crystal	symmetry	system	theory	remark	result
Sr4CdPbP2As2	Pm	-	r2SCAN	-	density 4.826 g/cm³; mean distance to the nearest neighbour 2.778 Å; lattice constant a 7.896 Å; lattice constant b 4.366 Å; lattice constant c 9.365 Å; β of the conventional cell 110.0 °
Li4CuCo5O12	C2/m	-	r²SCAN+U	-	density 4.89 g/cm³
Zr3O7	P21/c	-	r²SCAN+rVV10	-	density 5.35 g/cm³; energy above competing phases 67 meV/atom; cohesive energy 7.15 eV/atom
tetragonal ThAs2	-	-	r2SCAN	-	density 8.73 g/cm³
(TeO2)0.7(B2O3)0.3 glass	-	-	r²SCAN+rVV10	a learned potential made the glass	density 4.49 g/cm³
ZnHf(BO3)2	R-3	-	r²SCAN+rVV10	-	density 6.16 g/cm³; energy above competing phases 40 meV/atom; cohesive energy 6.61 eV/atom
non-crystalline Co36Fe45Zr19	-	-	r2SCAN	a learned potential made the glass	density 7.800 g/cm³; mean coordination 12.565; mean bond length 2.687 Å; formation energy -0.009 eV/atom
Sr2MgPtO6	Fm-3m	-	r2SCAN	-	density 6.63 g/cm³
Sc3Ga5O12	Ia-3d	-	r2SCAN	-	density 5.26 g/cm³; energy above competing phases 51 meV/atom; cohesive energy 5.72 eV/atom
Pb3TiO5	P4/nmm	-	r²SCAN+rVV10	-	density 8.40 g/cm³; energy above competing phases 117 meV/atom; cohesive energy 5.06 eV/atom
NaHgBiBr3Cl3	P1	-	r2SCAN	-	density 4.336 g/cm³; lattice constant a 6.816 Å; mean distance from the Na site to its 6 nearest neighbours 2.931 Å
Heusler LiNi2Ge	Fm-3m	no spin	r2SCAN	-	density 7.38 g/cm³; cohesive energy 4.00 eV/atom; states at Fermi level 0.593 per eV per atom
MgNbB4	Pmma	-	r2SCAN	-	density 4.82 g/cm³; energy above competing phases -6 meV/atom; cohesive energy 6.01 eV/atom; states at Fermi level 0.14 per eV per atom
Gd2CuMnO6	P21/c	-	r²SCAN+U	-	density 7.78 g/cm³; energy above competing phases 30 meV/atom; states at Fermi level 0.05 per eV per atom
Zn2MnSnO6	R-3m	-	r²SCAN+U+rVV10	-	density 5.73 g/cm³; energy above competing phases 251 meV/atom; states at Fermi level 0.30 per eV per atom
BaMg10Ag2	Fmmm	-	r2SCAN	-	density 3.20 g/cm³; energy above competing phases 38 meV/atom; cohesive energy 2.01 eV/atom; states at Fermi level 0.57 per eV per atom